First-principles data

We ran r2SCAN on CuTaS2 (P63/mmc) and found that its zz component of the Cu electric-field-gradient tensor in its principal axis system is -9.08 ×10²¹ V/m², its Cu quadrupolar asymmetry parameter ηQ is 0.00, its magnitude of the Cu quadrupole coupling constant is 48.3 MHz, its highest ν_NQR(Cu) is 24.1 MHz, its zz component of the Ta electric-field-gradient tensor in its principal axis system is -10.9 ×10²¹ V/m² and its Ta quadrupolar asymmetry parameter ηQ is 0.00.
We ran r2SCAN on Mo2Ni6Rh (C2/m) and found that its zz component of the Mo electric-field-gradient tensor in its principal axis system is -2.25 ×10²¹ V/m², its Mo quadrupolar asymmetry parameter ηQ is 0.27, its magnitude of the Mo quadrupole coupling constant is 1.20 MHz, its highest ν_NQR(Mo) is 0.354 MHz, its zz component of the Rh electric-field-gradient tensor in its principal axis system is -8.60 ×10²¹ V/m² and its Rh quadrupolar asymmetry parameter ηQ is 0.06.
When tetragonal AuPd5Y2 (I4/mmm) is calculated with r2SCAN, the zz component of the Y electric-field-gradient tensor in its principal axis system is -0.57 ×10²¹ V/m² and the Y quadrupolar asymmetry parameter ηQ is 0.25.
We ran r2SCAN on La3IrAl3Si2 (P-62m) and found that its zz component of the La electric-field-gradient tensor in its principal axis system is -4.20 ×10²¹ V/m², its magnitude of the La quadrupole coupling constant is 20.9 MHz, its highest ν_NQR(La) is 4.44 MHz, its zz component of the Al electric-field-gradient tensor in its principal axis system is -2.94 ×10²¹ V/m² and its Al quadrupolar asymmetry parameter ηQ is 0.27.
We ran r2SCAN on ScZr2Ni4Ge2Si2 (Immm) and found that its zz component of the Ge electric-field-gradient tensor in its principal axis system is 8.66 ×10²¹ V/m², its Ge quadrupolar asymmetry parameter ηQ is 0.10, its magnitude of the Ge quadrupole coupling constant is 41.0 MHz, its highest ν_NQR(Ge) is 6.84 MHz, its zz component of the Si electric-field-gradient tensor in its principal axis system is -2.13 ×10²¹ V/m² and its Si quadrupolar asymmetry parameter ηQ is 0.01.
We ran r2SCAN on monoclinic Ga3In2Mg4 (C2/m) and found that its zz component of the In electric-field-gradient tensor in its principal axis system is -7.25 ×10²¹ V/m², its In quadrupolar asymmetry parameter ηQ is 0.70, its magnitude of the In quadrupole coupling constant is 135 MHz and its highest ν_NQR(In) is 21.6 MHz.
We ran r2SCAN+U on Cs2Pu2Cl7 (Cmmm) and found that its zz component of the Cs electric-field-gradient tensor in its principal axis system is 10.0 ×10²¹ V/m², its Cs quadrupolar asymmetry parameter ηQ is 0.32, its magnitude of the Cs quadrupole coupling constant is 0.830 MHz and its highest ν_NQR(Cs) is 0.176 MHz.
When KZrSnF7 (Pmna) is calculated with r2SCAN, the zz component of the K electric-field-gradient tensor in its principal axis system is 1.33 ×10²¹ V/m², the K quadrupolar asymmetry parameter ηQ is 0.95, the magnitude of the K quadrupole coupling constant is 1.94 MHz, the highest ν_NQR(K) is 1.11 MHz, the zz component of the Zr electric-field-gradient tensor in its principal axis system is -3.99 ×10²¹ V/m² and the Zr quadrupolar asymmetry parameter ηQ is 0.56.
When Mg3Pd3AgZn2 (P-62m) is calculated with r2SCAN, the zz component of the Mg electric-field-gradient tensor in its principal axis system is -0.91 ×10²¹ V/m², the Mg quadrupolar asymmetry parameter ηQ is 0.80, the magnitude of the Mg quadrupole coupling constant is 4.39 MHz, the highest ν_NQR(Mg) is 1.20 MHz, the zz component of the Pd electric-field-gradient tensor in its principal axis system is -6.12 ×10²¹ V/m² and the Pd quadrupolar asymmetry parameter ηQ is 0.39.
When monoclinic TaAgBaS4 (P21/m) is calculated with r2SCAN+rVV10, the zz component of the Ag electric-field-gradient tensor in its principal axis system is -9.06 ×10²¹ V/m², the Ag quadrupolar asymmetry parameter ηQ is 0.63, the zz component of the Ba electric-field-gradient tensor in its principal axis system is -7.60 ×10²¹ V/m², the Ba quadrupolar asymmetry parameter ηQ is 0.45, the magnitude of the Ba quadrupole coupling constant is 43.4 MHz and the highest ν_NQR(Ba) is 22.4 MHz.
We ran r2SCAN on CsZn4Sb3O12 (R3) and found that its zz component of the Cs electric-field-gradient tensor in its principal axis system is 4.61 ×10²¹ V/m², its Cs quadrupolar asymmetry parameter ηQ is 0.00, its magnitude of the Cs quadrupole coupling constant is 0.383 MHz, its highest ν_NQR(Cs) is 0.082 MHz, its zz component of the Sb electric-field-gradient tensor in its principal axis system is -4.90 ×10²¹ V/m² and its Sb quadrupolar asymmetry parameter ηQ is 0.83.
We ran r2SCAN+rVV10 on rhombohedral TaScBa2Se6 (R-3m) and found that its zz component of the Sc electric-field-gradient tensor in its principal axis system is -1.03 ×10²¹ V/m², its Sc quadrupolar asymmetry parameter ηQ is 0.00, its magnitude of the Sc quadrupole coupling constant is 5.48 MHz and its highest ν_NQR(Sc) is 1.17 MHz.
We ran r2SCAN+rVV10 on rhombohedral Cu3TlTe3 (R-3) and found that its zz component of the Tl electric-field-gradient tensor in its principal axis system is -9.45 ×10²¹ V/m², its Tl quadrupolar asymmetry parameter ηQ is 0.00, its zz component of the Cu electric-field-gradient tensor in its principal axis system is 1.35 ×10²¹ V/m², its Cu quadrupolar asymmetry parameter ηQ is 0.67, its magnitude of the Cu quadrupole coupling constant is 7.18 MHz and its highest ν_NQR(Cu) is 3.85 MHz.
When Sc4Ag2ZnIn (R-3m) is calculated with r2SCAN, the zz component of the Ag electric-field-gradient tensor in its principal axis system is -0.02 ×10²¹ V/m², the zz component of the Zn electric-field-gradient tensor in its principal axis system is 0.80 ×10²¹ V/m², the Zn quadrupolar asymmetry parameter ηQ is 0.00, the magnitude of the Zn quadrupole coupling constant is 2.35 MHz, the highest ν_NQR(Zn) is 0.705 MHz and the zz component of the In electric-field-gradient tensor in its principal axis system is -0.70 ×10²¹ V/m².
When AgCSO3F3 (R-3) is calculated with r2SCAN+rVV10, the zz component of the F electric-field-gradient tensor in its principal axis system is 27.7 ×10²¹ V/m² and the F quadrupolar asymmetry parameter ηQ is 0.02.
We ran r2SCAN on tetragonal GaIr4Ca2Si3 (P-4m2) and found that its zz component of the Ca electric-field-gradient tensor in its principal axis system is 1.30 ×10²¹ V/m², its Ca quadrupolar asymmetry parameter ηQ is 0.08, its magnitude of the Ca quadrupole coupling constant is 1.29 MHz, its highest ν_NQR(Ca) is 0.276 MHz, its zz component of the Ga electric-field-gradient tensor in its principal axis system is -1.88 ×10²¹ V/m² and its Ga quadrupolar asymmetry parameter ηQ is 0.00.
We ran r2SCAN on rhombohedral ScY3Ca3S8 (R-3m) and found that its zz component of the Ca electric-field-gradient tensor in its principal axis system is -0.59 ×10²¹ V/m², its Ca quadrupolar asymmetry parameter ηQ is 0.02, its magnitude of the Ca quadrupole coupling constant is 0.580 MHz, its highest ν_NQR(Ca) is 0.124 MHz, its zz component of the Y electric-field-gradient tensor in its principal axis system is -1.43 ×10²¹ V/m² and its Y quadrupolar asymmetry parameter ηQ is 0.59.
When trigonal ScCsGeBr6 (P312) is calculated with r2SCAN+rVV10, the zz component of the Br electric-field-gradient tensor in its principal axis system is -14.5 ×10²¹ V/m², the Br quadrupolar asymmetry parameter ηQ is 0.43, the magnitude of the Br quadrupole coupling constant is 108 MHz and the highest ν_NQR(Br) is 55.7 MHz.
We ran r2SCAN+rVV10 on monoclinic C7H9N3S (P21/c) and found that its zz component of the S electric-field-gradient tensor in its principal axis system is 21.7 ×10²¹ V/m², its S quadrupolar asymmetry parameter ηQ is 0.44, its magnitude of the S quadrupole coupling constant is 36.4 MHz and its highest ν_NQR(S) is 18.8 MHz.
We ran r2SCAN on Sr4PdZn (C2/c) and found that its zz component of the Pd electric-field-gradient tensor in its principal axis system is 3.74 ×10²¹ V/m², its Pd quadrupolar asymmetry parameter ηQ is 0.24, its magnitude of the Pd quadrupole coupling constant is 59.7 MHz, its highest ν_NQR(Pd) is 17.7 MHz, its zz component of the Zn electric-field-gradient tensor in its principal axis system is 1.34 ×10²¹ V/m² and its Zn quadrupolar asymmetry parameter ηQ is 0.02.
We ran r2SCAN on TaPd2 (Immm) and found that its zz component of the Ta electric-field-gradient tensor in its principal axis system is -4.69 ×10²¹ V/m², its Ta quadrupolar asymmetry parameter ηQ is 0.48, its magnitude of the Ta quadrupole coupling constant is 359 MHz and its highest ν_NQR(Ta) is 75.1 MHz.
We ran r2SCAN on orthorhombic TiCuS3 (Pnma) and found that its zz component of the Cu electric-field-gradient tensor in its principal axis system is -3.09 ×10²¹ V/m², its Cu quadrupolar asymmetry parameter ηQ is 0.55, its magnitude of the Cu quadrupole coupling constant is 16.4 MHz, its highest ν_NQR(Cu) is 8.61 MHz, its zz component of the Ti electric-field-gradient tensor in its principal axis system is -1.89 ×10²¹ V/m² and its Ti quadrupolar asymmetry parameter ηQ is 0.54.
When triclinic C24H24N2O2 (P-1) is calculated with r2SCAN+rVV10, the zz component of the O electric-field-gradient tensor in its principal axis system is -14.3 ×10²¹ V/m², the O quadrupolar asymmetry parameter ηQ is 0.41, the magnitude of the O quadrupole coupling constant is 8.86 MHz, the highest ν_NQR(O) is 2.58 MHz, the zz component of the N electric-field-gradient tensor in its principal axis system is -7.20 ×10²¹ V/m² and the N quadrupolar asymmetry parameter ηQ is 0.28.
We ran r2SCAN on tetragonal SnRh2Hf2 (P4/mbm) and found that its zz component of the Hf electric-field-gradient tensor in its principal axis system is 25.2 ×10²¹ V/m², its Hf quadrupolar asymmetry parameter ηQ is 0.50, its magnitude of the Hf quadrupole coupling constant is 2055 MHz, its highest ν_NQR(Hf) is 429 MHz, its zz component of the Rh electric-field-gradient tensor in its principal axis system is 8.18 ×10²¹ V/m² and its Rh quadrupolar asymmetry parameter ηQ is 0.99.
We ran r2SCAN+rVV10 on monoclinic Bi5Sn2Sr4 (P2/m) and found that its zz component of the Sn electric-field-gradient tensor in its principal axis system is -15.3 ×10²¹ V/m² and its Sn quadrupolar asymmetry parameter ηQ is 0.57.
We ran r2SCAN on trigonal Cu2HfScGe2 (P3m1) and found that its zz component of the Sc electric-field-gradient tensor in its principal axis system is -2.26 ×10²¹ V/m², its Sc quadrupolar asymmetry parameter ηQ is 0.00, its magnitude of the Sc quadrupole coupling constant is 12.0 MHz, its highest ν_NQR(Sc) is 2.57 MHz, its zz component of the Hf electric-field-gradient tensor in its principal axis system is -11.8 ×10²¹ V/m² and its Hf quadrupolar asymmetry parameter ηQ is 0.00.
When hexagonal Zn6AgSc2 (P6/mmm) is calculated with r2SCAN, the zz component of the Sc electric-field-gradient tensor in its principal axis system is -1.17 ×10²¹ V/m², the Sc quadrupolar asymmetry parameter ηQ is 0.00, the magnitude of the Sc quadrupole coupling constant is 6.25 MHz, the highest ν_NQR(Sc) is 1.34 MHz, the zz component of the Ag electric-field-gradient tensor in its principal axis system is -1.30 ×10²¹ V/m² and the Ag quadrupolar asymmetry parameter ηQ is 0.00.
We ran r2SCAN on YRhZn (Pnma) and found that its zz component of the Y electric-field-gradient tensor in its principal axis system is 3.20 ×10²¹ V/m², its Y quadrupolar asymmetry parameter ηQ is 0.06, its zz component of the Rh electric-field-gradient tensor in its principal axis system is -7.08 ×10²¹ V/m², its Rh quadrupolar asymmetry parameter ηQ is 0.89, its zz component of the Zn electric-field-gradient tensor in its principal axis system is -2.58 ×10²¹ V/m² and its Zn quadrupolar asymmetry parameter ηQ is 0.44.
We ran r2SCAN on tetragonal CoFeCaC2 (I-4m2) and found that its zz component of the Ca electric-field-gradient tensor in its principal axis system is -2.66 ×10²¹ V/m², its Ca quadrupolar asymmetry parameter ηQ is 0.00, its magnitude of the Ca quadrupole coupling constant is 2.62 MHz, its highest ν_NQR(Ca) is 0.562 MHz, its zz component of the Fe electric-field-gradient tensor in its principal axis system is 2.53 ×10²¹ V/m² and its Fe quadrupolar asymmetry parameter ηQ is 0.00.
We ran r2SCAN+U+rVV10 on monoclinic TiInRb2Br6 (P21/c) and found that its zz component of the Rb electric-field-gradient tensor in its principal axis system is -1.64 ×10²¹ V/m², its Rb quadrupolar asymmetry parameter ηQ is 0.03, its magnitude of the Rb quadrupole coupling constant is 5.30 MHz, its highest ν_NQR(Rb) is 2.65 MHz, its zz component of the In electric-field-gradient tensor in its principal axis system is 0.86 ×10²¹ V/m² and its In quadrupolar asymmetry parameter ηQ is 0.18.
We ran r2SCAN on hexagonal Hf4AuN2S (P-6m2) and found that its zz component of the N electric-field-gradient tensor in its principal axis system is -0.28 ×10²¹ V/m², its N quadrupolar asymmetry parameter ηQ is 0.00, its magnitude of the N quadrupole coupling constant is 0.140 MHz, its highest ν_NQR(N) is 0.105 MHz, its zz component of the S electric-field-gradient tensor in its principal axis system is 4.98 ×10²¹ V/m² and its S quadrupolar asymmetry parameter ηQ is 0.00.
When orthorhombic VMg2N3 (Cmc21) is calculated with r2SCAN, the zz component of the Mg electric-field-gradient tensor in its principal axis system is 0.85 ×10²¹ V/m², the Mg quadrupolar asymmetry parameter ηQ is 0.63, the magnitude of the Mg quadrupole coupling constant is 4.08 MHz, the highest ν_NQR(Mg) is 1.15 MHz, the zz component of the V electric-field-gradient tensor in its principal axis system is -4.09 ×10²¹ V/m² and the V quadrupolar asymmetry parameter ηQ is 0.65.